First-principles data

- In3AlF6 (#71): r²SCAN unit cell volume 356.0 Å³, number of atoms in the cell 20, volume per atom 17.80 Å³
- Zr2MoAu (#123): PET-OMAD-S (machine-learned potential) unit cell volume 74.80 Å³, number of atoms in the cell 4
- In5P4Sb (Imm2): r2SCAN+D3(BJ)-ATM+SOC unit cell volume 541.6 Å³, number of formula units Z 2
- Ca2AlVO6 (#225): PET-MAD-S 1.6 (machine-learned potential) unit cell volume 413.8 Å³, number of formula units Z 4
- CuAu-ordered Ga2PAs: LDA unit cell volume 83.67 Å³, number of atoms in the cell 4
- VPtS2Se2 (#156): LDA unit cell volume (6 atoms) 109.0 Å³
- InAlB2N4 (#160): PET-OMAD-S (machine-learned potential) unit cell volume (hexagonal axes, 24 atoms) 221.5 Å³, volume per atom 9.229 Å³
- WAg (#65): EAM (force field) unit cell volume (4 atoms) 68.08 Å³
- MgHfO3 (R32): r²SCAN unit cell volume (hexagonal axes, Z = 6) 361.2 Å³, volume per atom 12.04 Å³
- AuSCl (#2): HSE06+D3(BJ) unit cell volume (Z = 2) 138.8 Å³
- yttrium monoaluminate perovskite: r²SCAN unit cell volume 203.6 Å³, number of formula units Z 4
- Ge5Te6 (C2/m): r²SCAN unit cell volume (Z = 2) 606.1 Å³